Calculated properties

CaBi2O4 (C2/m), holes / HSE06 with spin–orbit coupling / (S²σ/τ)_max at room temperature 14 ×10¹⁰ W/(m K² s) / (S²σ/τ)_max at T = 600 K 28 ×10¹⁰ W/(m K² s) / (S²σ/τ)_max at T = 900 K 38 ×10¹⁰ W/(m K² s)
tetragonal Sr3SnTe4 (P4/mmm, no. 123), holes / r2SCAN with spin–orbit coupling (remark: The undoped crystal's own electrons and holes change the coefficient by 10 μV/K or more up to 10¹⁸ per cm³ at 900 K, and the second set's often at heavier doping and lower temperature too. Those values hang on the gap, and on giving electrons and holes the same relaxation time. r2SCAN usually makes a gap too narrow. HSE06 gives these bands a gap of 1.06 eV) / (S²σ/τ)_max at room temperature 27 ×10¹⁰ W/(m K² s) / (S²σ/τ)_max at T = 600 K 42 ×10¹⁰ W/(m K² s) / (S²σ/τ)_max at T = 900 K 54 ×10¹⁰ W/(m K² s)